With r2SCAN+rVV10 with HSE06 band edges, we obtain for the ThOS (001) [P4/nmm]/InP (100) [F-43m] heterojunction, lattice match 2 a valence offset (film less substrate) of -1.30 eV and a conduction offset (film less substrate) of -0.837 eV.